crystal; symmetry; method; result
cubic As3Ir; Im-3, cubic; PET-OMat-S (machine-learned potential); "unit cell volume 636.9 Å³; number of formula units Z 8"
tetragonal AgHgLiSiTe4; I-4, tetragonal; SevenNet-l3i5 (machine-learned potential); unit cell volume (Z = 2) 509.5 Å³
AuNi2Sn2; Pmma; DFT (LDA); "conventional cell volume 160.3 Å³; number of formula units Z 2; volume per atom 16.03 Å³"
tetragonal AlLiO2; I-42d, tetragonal; r2SCANh; unit cell volume (Z = 4) 159.8 Å³
rhombohedral BaRhZn2; R-3m, rhombohedral; HSE03+SOC; cell volume (hexagonal axes, Z = 3) 287.5 Å³
CdI2-type I2Mg; P-3m1, trigonal; DFT-PBEsol; "unit cell volume 103.9 Å³; number of formula units Z 1"
YTiSi; P4/nmm; DFT-PBEsol; "unit cell volume 119.7 Å³; number of atoms in the cell 6"
rhombohedral AlSb; R-3m, rhombohedral; DFT-PBEsol; volume of the unit cell (hexagonal axes, 6 atoms) 133.6 Å³